## AuBa2P2 (C2/m)
r2SCAN+rVV10 results
bulk modulus B: 56 GPa

## ordered Hg0.375Mg0.625S0.625Se0.375 (P3m1)
PET-MAD-S 1.6 (machine-learned potential) results
C44: 15.49 GPa
isotropic Poisson ratio (VRH): 0.354
longitudinal acoustic velocity (polycrystalline average): 4.045 km s⁻¹
transverse acoustic velocity vT in polycrystalline form: 1.921 km s⁻¹
θD from elastic constants: 219.2 K

## cubic HoTe(100)/cubic ZnSe(110)
r2SCAN+rVV10 results
remark: this method failed a lab check: work of separation
work of separation: 0.454 J m⁻²

## ordered Zr0.6Ti0.4 (C2/c)
DFT-r2SCAN results
CIELAB lightness L*: 82
CIE a*: 1
CIE 1976 b* coordinate: 1
chroma in the CIE L*a*b* colour space: 1

## CrFe2ZnN (P4/mmm)
RPA@PBEsol results
remark: doubtful: it includes the strain energy of another functional's geometry
formation energy per atom: -0.06 eV atom⁻¹

## ScY3O6 (Cmc21), vacant O site, Wyck. 8b, frac. coords. 0.16 0.01 0.27
r2SCAN with HSE06 band edges results
zero-phonon line (ZPL) for hole capture at q = +1: 3.46 eV
mean energy of the phonons coupled to hole capture by a centre of charge +1: 46 meV

## BaZnC2N4 (I-42d)
DFT-r2SCAN results
shear modulus G: 21 GPa
elastic modulus: 57 GPa

## SnMnTl2Se4 (I-42m)
r2SCAN with spin–orbit coupling results
magnetocrystalline anisotropy constant: 0.017 MJ/m³
magnetic anisotropy energy (MAE): 0.023 meV per magnetic atom